{"compound": "CdZnMg4O6", "space_group": "C2, #5", "method": "GAM", "unit-cell volume (24 atoms) [Å³]": 254.8}
{"compound": "CoTe", "space_group": "P63/mmc", "method": "SevenNet-l3i5 (machine-learned potential)", "unit cell volume [Å³]": 70.17, "number of atoms in the cell": 4}
{"compound": "TaW3Cu2", "space_group": "Cmmm", "method": "HSE06", "unit cell volume [Å³]": 180.4, "number of atoms in the cell": 12}
{"compound": "Hf2PbCaO6", "space_group": "Amm2, #38", "method": "SevenNet-l3i5 (machine-learned potential)", "unit cell volume (Z = 2) [Å³]": 278.5}
{"compound": "B2 NiAl", "space_group": "Pm-3m", "method": "PBE", "volume of the unit cell [Å³]": 24.20, "number of atoms in the cell": 2}
{"compound": "V12Al3Sn", "space_group": "Fm-3", "method": "HSE06", "unit cell volume (64 atoms) [Å³]": 890.6}
{"compound": "Li6CuSi2", "space_group": "P3m1", "method": "r²SCAN", "cell volume V [Å³]": 122.1, "number of formula units Z": 1, "volume per atom [Å³]": 13.57}
{"compound": "Ni4RuSi10", "space_group": "Immm, #71", "method": "PET-OMat-S (machine-learned potential)", "unit cell volume [Å³]": 409.9, "number of atoms in the cell": 30, "volume per atom [Å³]": 13.66}